| compound | symmetry | case | theory | remark | result | observed |
|---|---|---|---|---|---|---|
| Mg3Ga3Sn | Cmmm | - | r2SCAN meta-GGA | - | density of states at the Fermi level 0.30 per eV per atom | - |
| rutile titanium dioxide | - | - | r2SCAN meta-GGA | has imaginary modes | largest imaginary phonon frequency -22 1/cm; upper limit of the phonon spectrum 812 1/cm | - |
| CsBiVI6 | P312 | - | r2SCAN+U+rVV10 | - | V local moment 2.69 Bohr magnetons | - |
| MgZn2S3 | Pmn21 | N substituting for S (next to 1 Mg and 3 Zn), 1 in 12 | r2SCAN meta-GGA | - | a 3.817 Å; b 11.54 Å; unit-cell parameter c 5.360 Å; ⟨dNN⟩ (dopant site, 4-fold coordination) 1.984 Å; relative change in volume per atom -4.293 % | - |
| LiNO3 | R-3c | - | PBE0 | - | ΔHf -0.95 eV per atom | formation enthalpy -482.33 kJ/mol (298 K) |
| Li2Tl2NpS4 | C2/m | - | r2SCAN meta-GGA | - | electron effective mass mn* (density of states) 5.3 m_0; effective density of states for electrons at T = 300 K 3e+20 per cm³; E(next same-spin CB) − E(lowest CB) 0.03 eV; spin splitting between the conduction band edges 0.81 eV; hole effective mass mh* 3.6 m_0; hole DOS effective mass 5.3 m_0 | - |
| TaRuCu2 | I4/mmm | - | r2SCAN meta-GGA | - | average Bader charge of Ta 1.30 e; average Bader charge of Ru -0.84 e; average Bader charge of Cu -0.23 e | - |
| NaAlH2 | Pm | - | r2SCAN meta-GGA | - | energy offset between the first and second valence bands 2.14 eV | - |
| CaSc2O4 | Pnma | - | r2SCAN meta-GGA | - | shear modulus G 92 GPa; E 231 GPa | - |
| WSiO5 | C2/c | - | r2SCAN meta-GGA | - | bulk modulus B0 84 GPa | - |
| CsCl-type NiGa | - | neutral v_Ni, Ni-rich conditions | r2SCAN meta-GGA | - | unrelaxed E_form 0.43 eV; Δμ_tot 0.0 Bohr magnetons | - |
| FeSiF6 | P-1 | - | HSE06 hybrid DFT | - | computed lowest direct bandgap 4.35 eV | - |
| Ag2(HF)2(HF2)F2 | C2/c | - | r2SCAN meta-GGA | - | Ag local moment 0.33 Bohr magnetons | - |
| BaPtAsO6(0001) slab | P312 | terminated by a half-occupied layer of Ba over 3 O | r2SCAN meta-GGA | - | half the trace of the surface stress tensor (tensile positive) -0.5 N/m | - |
| BaSrZnAs2 | Cmc21 | - | r2SCAN+rVV10 and r2SCAN | - | centre of the most intense infrared absorption band 164 1/cm; maximum IR mode intensity 376 km/mol; infrared intensity sum 1266 km/mol; highest polar longitudinal optical phonon frequency 209 1/cm | - |
| Pb6S5 | C2/m | - | PET-MAD-S 1.6 (machine-learned potential) | - | volume per atom 27.4 Å3/atom | - |
| La2NiRh3 | R-3m | - | r2SCAN meta-GGA | - | bulk modulus B0 137 GPa | - |
| Sr2SmNbO6 | P21/c | - | HSE06 hybrid DFT | 4f levels left out | computed lowest direct bandgap 4.91 eV | - |
| In2Ga8Al | P4/mmm | - | r2SCAN meta-GGA | - | imaginary part of the interband dielectric function at 0.5 eV 189; imaginary part of the interband dielectric function at 0.75 eV 136; imaginary part of the interband dielectric function at 1 eV 71; imaginary part of the interband dielectric function at 1.25 eV 49; imaginary part of the interband dielectric function at 1.5 eV 41; imaginary part of the interband dielectric function at 2 eV 27 | - |
| RaCuCmO2(BO3) | P4bm | - | r2SCAN shifted to the HSE06 gap | - | no(589 nm) 2.29; refractive index nc at 589 nm 1.92 | - |
| Mg6IrIn2 | Immm | - | r2SCAN meta-GGA | - | principal component of the electric field gradient at the indium site -8.05 ×10²¹ V/m²; In quadrupolar asymmetry parameter ηQ 0.67; magnitude of e²qQ/h at the In site 150 MHz; highest-frequency In NQR line 24.1 MHz | - |
| Zn5S3TeSe | P1 | - | MACE-MPA-0 (machine-learned potential) | - | ΔHf -0.70 eV per atom | - |
| MgW2O6 | Pmn21 | - | r2SCAN+U | - | computed band gap with SOC 0.72 eV | - |
| Ti4AuAlN2 | P-6m2 | - | r2SCAN meta-GGA | - | ωp 2.68 eV; vF,rms 2.67 ×10⁵ m/s; bulk resistivity × electron mean free path 21.1 ×10⁻¹⁶ Ω m²; plasma frequency along the direction where it is lowest 2.23 eV; maximum plasma frequency 2.87 eV; product of resistivity and electron mean free path along the most favourable axis 19.4 ×10⁻¹⁶ Ω m² | - |
| chalcopyrite zinc tin phosphide | I-42d | +2% (001) biaxial strain, out-of-plane dimension fixed | PBEsol+D3(BJ) | - | E_strain 8.919 meV per atom; average in-plane stress (tensile positive) 3.203 GPa | - |
| Rh4AuZn5 | P4/mmm | - | r2SCAN meta-GGA | - | unscreened Drude plasma frequency ħω_p 5.80 eV; minimum unscreened plasma energy over polarizations 4.96 eV; lowest plasmon frequency 17.76 eV; −ε1/ε2 at 633 nm 0.23; solar-weighted absorptance of an optically thick sample 36 %; fraction of daylight transmitted by a 10-nm-thick film 26 % | - |
| InCrO3(10-11) slab | R-3 | thickness t = 8.6 Å | HISS | - | magnetic moment per atom 0.40 μB/atom | - |
| CoBe3 | I4/mmm | - | r2SCAN meta-GGA | - | resistivity × MFP, worst axis 32.1 ×10⁻¹⁶ Ω m²; current spin polarization 100 % | - |
| Ba2SrBi2 | P-3m1 | - | r2SCAN meta-GGA | - | volume per atom 45.3 Å3/atom | - |
| NaAlSn2O6 | R3 | - | PBEsol+D3 | - | computed bandgap energy 2.10 eV | - |
| Gd3ScO6 | Cmc21 | - | HSE06 hybrid DFT | - | computed lowest direct bandgap 5.23 eV; computed band gap with SOC 5.21 eV | - |
| LuYS3 | Cmcm | - | HSE06 hybrid DFT | - | computed bandgap energy 1.57 eV | - |